Calculated properties

formula  symmetry  system  functional  result
TiSnS2  R-3m  -  DFT (r2SCAN)  bulk modulus B 64 GPa
Ge2Sb2Te2Se3  P3m1  -  vdW-DF3-opt2  mean atomic volume 27 Å³/atom
Ge3Te4  R-3m  -  rev-vdW-DF2  ΔHf -0.1 eV/atom
Sn3TeS8  R-3m  -  HSE06 + SOC  undoped thermopower S at 600 K with relaxation time inversely proportional to the DOS -754 μV/K; undoped thermopower S at 900 K with relaxation time inversely proportional to the DOS -500 μV/K
Pt2FeAl  Pmmm  -  DFT (r2SCAN)  Pt 5d partial density of states at the Fermi level per eV per Pt atom 0.25; Fe 3d partial density of states at the Fermi level per eV per Fe atom 0.94; Al 3p partial density of states at the Fermi level per eV per Al atom 0.20
PaTcSiH2  Cmcm  -  DFT (r2SCAN)  ε″ (interband, 3 eV) 12; ε″ (interband, 5 eV) 9.3
Sr4MgSi2N6  Fddd  electrons  r²SCAN + SOC  peak τ-scaled power factor σS²/τ at 300 K 6.4 ×10¹⁰ W/(m K² s); peak τ-scaled power factor σS²/τ at 600 K 14 ×10¹⁰ W/(m K² s); peak τ-scaled power factor σS²/τ at 900 K 21 ×10¹⁰ W/(m K² s)
SrFe2I8  C2/m  -  hybrid DFT (HSE06)  calculated electronic band gap 2.1 eV